Mg3In4Bi (space group C2/m) was studied in DFT (r2SCAN), where its E_form equals -0.07 eV atom⁻¹.
Within r2SCAN+SOC, Tl3VSe3S (space group R3m, rhombohedral) is found to have an E_form of -0.63 eV atom⁻¹.
C16H14FeN2O4S (space group P-1, triclinic) was studied in r2SCAN+rVV10, where its E_form equals -0.21 eV atom⁻¹.
Pb2CoNbO6 (space group Fm-3m, cubic) was studied in hybrid DFT (HSE06), where its E_form equals -1.73 eV atom⁻¹.